At the r2SCAN+rVV10 level, CoCO3 (R-3c) shows a heat of formation of -1.43 eV/atom. Experimentally, CoCO3 (R-3c) has a formation enthalpy of -172.7 kcal/mol, or -1.498 eV/atom (298 K).
At the r2SCAN+rVV10 level, Br$_6$PuSr$_2$ (C2/m) shows a heat of formation of -2.15 eV/atom.
At the r²SCAN level, PbSrTe$_2$ (R$\bar{3}$m) shows a heat of formation of -1.25 eV/atom.
According to r2SCAN+rVV10, Ag$_2$GeHgS$_2$Se$_2$ (C2) has a heat of formation of -0.25 eV/atom.
At the r²SCAN level, F$_6$KLiSe (P312) shows a heat of formation of -2.36 eV/atom.
According to r²SCAN, CrHf$_4$Zn$_3$ (P4/mmm) has a heat of formation of -0.15 eV/atom.
At the GGA-PBEsol level, inverse perovskite strontium lithium hydride shows a heat of formation of -0.57 eV/atom.
At the SCAN+rVV10 level, BrCdCl$_5$KSb (P1) (remark: doubtful: it includes the strain energy of another functional's geometry) shows a heat of formation of -1.38 eV/atom.
At the r²SCAN level, ScRhCuSi2 (I-4m2) shows a heat of formation of -0.76 eV/atom.
According to LDA, magnesium hafnate (MgHfO$_3$) (R3c) has a heat of formation of -3.51 eV/atom.
At the r²SCAN level, Cu$_3$InS$_4$ (Pmn2$_1$) shows a heat of formation of -0.46 eV/atom.
According to r2SCANh, As$_2$HgSn$_2$ (Pnnm) has a heat of formation of -0.05 eV/atom.